DFT results

Crystal & Symmetry & System & Functional & Remark & Result \\
\hline
KTlO2 & R-3m & K on Tl's site & r2SCAN with HSE06 band edges & further charges may be stable & zero-phonon line for electron capture in charge state -1 0.88 eV; lattice reorganization energy λ (e⁻ capture, initial q = -1) 0.74 eV; avg. phonon energy (e⁻ capture at q = -1) 37 meV; lower limit on the Huang–Rhys factor for electron capture by a center of charge -1 19.8; configuration-coordinate crossing-point barrier for electron capture by the -1 charge state 0.01 eV \\
orthorhombic BaTiO$_{3}$ & Amm2 & $\mathrm{V_{O}}$, crystallographic site 4e, x/a = 0.5, y/b = 0.24, z/c = 0.27 & DFT-HSE06 & further charges may be stable; By its imaginary polar vibration the perfect crystal would distort at 0 K, and these numbers are for the undistorted form & zero-phonon line for hole capture in charge state +1 3.34 eV; Franck-Condon shift d$_{FC}$ for capture of a hole by a center of charge +1 1.03 eV; average phonon energy for hole capture in charge state +1 70 meV; lower bound on the Huang–Rhys factor S for hole capture in charge state +1 14.7; classical nonradiative hole-trapping barrier (defect charge +1 before capture) 1.30 eV; luminescence band maximum for radiative capture of a hole by the defect with charge +1 2.31 eV \\
monoclinic Ba$_{2}$Mg$_{3}$F$_{10}$ & C2/m & $\mathrm{Ba_{Mg}}$, atomic position 4i: 0.43, 0, 0.55 & r2SCAN with HSE06 band edges & - & zero-phonon line for electron capture in charge state +1 6.69 eV; lattice reorganization energy λ (e⁻ capture, initial q = +1) 2.56 eV; avg. phonon energy (e⁻ capture at q = +1) 57 meV; lower limit on the Huang–Rhys factor for electron capture by a center of charge +1 45.0; configuration-coordinate crossing-point barrier for electron capture by the +1 charge state 1.67 eV; emission peak energy for radiative electron capture in charge state +1 4.13 eV \\
scheelite HfGeO$_{4}$ & - & $\mathrm{Ge_{i}}$ & r2SCAN with HSE06 band edges & further charges may be stable & zero-phonon line for hole capture in charge state 0 3.89 eV; Franck-Condon shift d$_{FC}$ for capture of a hole by a center of charge 0 1.61 eV; average phonon energy for hole capture in charge state 0 47 meV; lower bound on the Huang–Rhys factor S for hole capture in charge state 0 34.4; classical nonradiative hole-trapping barrier (defect charge 0 before capture) 0.81 eV; luminescence band maximum for radiative capture of a hole by the defect with charge 0 2.28 eV \\
La3CuSnSe7 & P63 & Co on Sn's site & r2SCAN+rVV10 with HSE06 band edges & - & zero-phonon line for electron capture in charge state -1 1.26 eV; lattice reorganization energy λ (e⁻ capture, initial q = -1) 0.28 eV; avg. phonon energy (e⁻ capture at q = -1) 19 meV; lower limit on the Huang–Rhys factor for electron capture by a center of charge -1 14.5; configuration-coordinate crossing-point barrier for electron capture by the -1 charge state 0.88 eV; emission peak energy for radiative electron capture in charge state -1 0.98 eV \\
monoclinic ZnRhF$_{5}$ & C2/c & $\mathrm{In_{Zn}}$ & r2SCAN with HSE06 band edges & further charges may be stable & zero-phonon line for hole capture in charge state 0 2.00 eV; Franck-Condon shift d$_{FC}$ for capture of a hole by a center of charge 0 0.85 eV; average phonon energy for hole capture in charge state 0 47 meV; lower bound on the Huang–Rhys factor S for hole capture in charge state 0 18.1; classical nonradiative hole-trapping barrier (defect charge 0 before capture) 0.39 eV; luminescence band maximum for radiative capture of a hole by the defect with charge 0 1.15 eV \\
ferroelectric LiNbO3 & R3c & In on Li's site & r2SCAN with HSE06 band edges & further charges may be stable & zero-phonon line for hole capture in charge state +1 4.43 eV; Franck-Condon shift d$_{FC}$ for capture of a hole by a center of charge +1 0.59 eV; average phonon energy for hole capture in charge state +1 83 meV; lower bound on the Huang–Rhys factor S for hole capture in charge state +1 7.2; classical nonradiative hole-trapping barrier (defect charge +1 before capture) 6.20 eV; luminescence band maximum for radiative capture of a hole by the defect with charge +1 3.84 eV \\
antifluorite Be$_{2}$C & - & $\mathrm{V_{C}}$ & r2SCAN with HSE06 band edges & further charges may be stable & zero-phonon line for hole capture in charge state +1 1.57 eV; Franck-Condon shift d$_{FC}$ for capture of a hole by a center of charge +1 0.43 eV; average phonon energy for hole capture in charge state +1 90 meV; lower bound on the Huang–Rhys factor S for hole capture in charge state +1 4.8; classical nonradiative hole-trapping barrier (defect charge +1 before capture) 0.75 eV; luminescence band maximum for radiative capture of a hole by the defect with charge +1 1.14 eV \\
4H-SiC & - & $\mathrm{Li_{C}}$, position 2a, x/a = 0, y/b = 0, z/c = 0.19 & DFT-HSE06 & further charges may be stable & zero-phonon line for electron capture in charge state +2 1.68 eV; lattice reorganization energy λ (e⁻ capture, initial q = +2) 0.56 eV; avg. phonon energy (e⁻ capture at q = +2) 54 meV; lower limit on the Huang–Rhys factor for electron capture by a center of charge +2 10.4; configuration-coordinate crossing-point barrier for electron capture by the +2 charge state 0.56 eV; emission peak energy for radiative electron capture in charge state +2 1.12 eV \\
tetragonal BeSiP$_{2}$ & I-42d & $\mathrm{V_{Si}}$ & r2SCAN with HSE06 band edges & further charges may be stable & zero-phonon line for electron capture in charge state +1 0.94 eV; lattice reorganization energy λ (e⁻ capture, initial q = +1) 0.38 eV; avg. phonon energy (e⁻ capture at q = +1) 33 meV; lower limit on the Huang–Rhys factor for electron capture by a center of charge +1 11.4; configuration-coordinate crossing-point barrier for electron capture by the +1 charge state 0.21 eV; emission peak energy for radiative electron capture in charge state +1 0.56 eV \\
monoclinic LuBiO$_{3}$ & C2/c & $\mathrm{H_{i}}$ & r2SCAN with HSE06 band edges & - & zero-phonon line for hole capture in charge state -1 2.73 eV; classical nonradiative hole-trapping barrier (defect charge -1 before capture) 0.06 eV \\
cubic ZnRh$_{2}$Se$_{4}$ & Fd-3m & $\mathrm{Mn_{Rh}}$ & r2SCAN with HSE06 band edges & - & zero-phonon line for electron capture in charge state +1 0.75 eV; lattice reorganization energy λ (e⁻ capture, initial q = +1) 0.11 eV; avg. phonon energy (e⁻ capture at q = +1) 22 meV; emission peak energy for radiative electron capture in charge state +1 0.65 eV \\
CsYCdSe3 & Cmcm & F on Se's site, site 8f at 0 0.38 0.54 & r2SCAN+rVV10 with HSE06 band edges & further charges may be stable & zero-phonon line for hole capture in charge state -1 1.94 eV; Franck-Condon shift d$_{FC}$ for capture of a hole by a center of charge -1 0.81 eV; average phonon energy for hole capture in charge state -1 20 meV; lower bound on the Huang–Rhys factor S for hole capture in charge state -1 40.7; classical nonradiative hole-trapping barrier (defect charge -1 before capture) 0.40 eV; luminescence band maximum for radiative capture of a hole by the defect with charge -1 1.14 eV \\
Mg2GaPN4 & Pmn21 & Co on Mg's site & r2SCAN with HSE06 band edges & - & zero-phonon line for electron capture in charge state +1 2.85 eV; lattice reorganization energy λ (e⁻ capture, initial q = +1) 0.52 eV; avg. phonon energy (e⁻ capture at q = +1) 86 meV; lower limit on the Huang–Rhys factor for electron capture by a center of charge +1 6.0; configuration-coordinate crossing-point barrier for electron capture by the +1 charge state 2.64 eV; emission peak energy for radiative electron capture in charge state +1 2.34 eV \\
CrVO4-type InPO$_{4}$ & - & $\mathrm{S_{O}}$, 8g (0.24, 0.47, 0.25) & r2SCAN with HSE06 band edges & - & zero-phonon line for electron capture in charge state +1 3.53 eV; lattice reorganization energy λ (e⁻ capture, initial q = +1) 1.02 eV; avg. phonon energy (e⁻ capture at q = +1) 65 meV; lower limit on the Huang–Rhys factor for electron capture by a center of charge +1 15.8; configuration-coordinate crossing-point barrier for electron capture by the +1 charge state 1.54 eV; emission peak energy for radiative electron capture in charge state +1 2.51 eV \\
Cd4TeSeS2 & I-42m & fluorine substituting for selenium & r2SCAN+rVV10 with HSE06 band edges & - & zero-phonon line for hole capture in charge state -1 1.18 eV; Franck-Condon shift d$_{FC}$ for capture of a hole by a center of charge -1 0.48 eV; average phonon energy for hole capture in charge state -1 19 meV; lower bound on the Huang–Rhys factor S for hole capture in charge state -1 25.1; classical nonradiative hole-trapping barrier (defect charge -1 before capture) 0.26 eV; luminescence band maximum for radiative capture of a hole by the defect with charge -1 0.70 eV \\